Simulation summary

Compound & Functional & Remark & Result & expt. \\
\hline
Ge/ZnSe on GaAs(110) & HSE06 + SOC & this method failed a lab check: barrier for electrons & CBO (ZnSe relative to Ge) 0.052 eV & the interface of Ge with ZnSe: conduction band offset = 0.51 eV (ZnSe's edge is the higher, average of several measurements, amorphous and crystalline Ge, photoemission) \\
MgSe/MgS$_{0.625}$Te$_{0.375}$ interface, strained to InP (110) & HSE06 + SOC & - & CBO (MgS$_{0.625}$Te$_{0.375}$ relative to MgSe) 0.128 eV; VBO (MgSe relative to MgS$_{0.625}$Te$_{0.375}$) -0.843 eV; calculated bandgap of MgSe 3.533 eV; calculated bandgap of MgS$_{0.625}$Te$_{0.375}$ 2.818 eV & - \\